Calculated properties

CaHfO₃ (No. 63) / r2SCAN+D3(BJ) / volume of the unit cell (Z = 4): 246.1 Å³ / volume per atom: 12.31 Å³
ordered Sn₀.₄Ge₀.₂Si₀.₄ (No. 166) / PBEsol / conventional cell volume (hexagonal axes, 30 atoms): 777.1 Å³